- Na₂FeU₂(C₂O₄)₆·4H₂O in P-1: r²SCAN+U energy above the hull (EAH) 45 meV/atom, volumetric mass density 3.34 g/cc